At the DFT-r2SCAN level, Sc6Se5 in C2/m, #12 shows a ratio of absorption cross-section to particle volume for a small sphere suspended in water at wavelengths of 400 to 700 nm of 42 μm²/μm³ and a ratio of absorption cross-section to particle volume for a small sphere suspended in water at wavelengths of 700 to 1350 nm of 6.3 μm²/μm³.
According to DFT-r2SCAN, Cd3AuLi8 in Cm, #8 has a ratio of absorption cross-section to particle volume for a small sphere suspended in water at wavelengths of 400 to 700 nm of 33 μm²/μm³ and a ratio of absorption cross-section to particle volume for a small sphere suspended in water at wavelengths of 700 to 1350 nm of 2.0 μm²/μm³.